Computed values

- double perovskite barium ytterbium niobate: DFT-r2SCAN d_NN(Nb–O) 2.00 Å, d_NN(Yb–O) 2.20 Å, d_NN(Ba–O) 2.97 Å
- Pd₃Sc₂Si₂ [#55]: DFT-r2SCAN d_NN(Pd–Si) 2.44 Å, d_NN(Sc–Si) 2.82 Å
- ZnLa₃Ge₂ [#62]: DFT-r2SCAN d_NN(Zn–Ge) 2.60 Å, d_NN(La–Zn) 3.04 Å, d_NN(La–Ge) 3.15 Å
- NpAcErO₆ [#163]: DFT-r2SCAN d_NN(Np–O) 2.07 Å, d_NN(Er–O) 2.23 Å, d_NN(Ac–O) 2.56 Å
- PuMnBa₂O₆ [#225]: r²SCAN+U d_NN(Mn–O) 1.94 Å, d_NN(Pu–O) 2.20 Å, d_NN(Ba–O) 2.93 Å
- NpAsP [#129]: DFT-r2SCAN d_NN(As–As) 2.76 Å, d_NN(Np–P) 2.80 Å
- AgGd₂Si₃ [#44]: DFT-r2SCAN d_NN(Si–Si) 2.31 Å, d_NN(Ag–Si) 2.42 Å, d_NN(Gd–Si) 3.09 Å
- YHo₅N₆ [#12]: DFT-r2SCAN d_NN(Ho–N) 2.42 Å, d_NN(Y–N) 2.44 Å
- ZrCoAu [Cmcm]: DFT-r2SCAN d_NN(Co–Co) 2.28 Å, d_NN(Co–Au) 2.66 Å, d_NN(Zr–Co) 2.70 Å
- Ag₈MgCa₃ [#160]: DFT-r2SCAN d_NN(Ag–Ag) 2.81 Å, d_NN(Ca–Ag) 3.19 Å, d_NN(Mg–Ag) 3.23 Å
- W3Ge [Pm-3n]: DFT-r2SCAN d_NN(W–W) 2.48 Å, d_NN(W–Ge) 2.77 Å
- TiLi₂Cs₂Se₄ [#21]: r²SCAN+rVV10 d_NN(Ti–Se) 2.39 Å, d_NN(Li–Se) 2.57 Å, d_NN(Cs–Se) 3.67 Å
- MnSO4 [F-43m]: r²SCAN+U d_NN(S–O) 1.47 Å, d_NN(Mn–O) 2.01 Å
- V₃Ga (vanadium-gallium) [#225]: DFT-r2SCAN d_NN(V–Ga) 2.63 Å, d_NN(V–V) 2.63 Å
- FeCl3F4 [P-1]: r²SCAN+U+rVV10 d_NN(Fe–F) 1.86 Å, d_NN(Cl–Cl) 1.98 Å
- MgPd3In2 [P-3m1]: DFT-r2SCAN d_NN(Pd–In) 2.77 Å, d_NN(Mg–Pd) 2.80 Å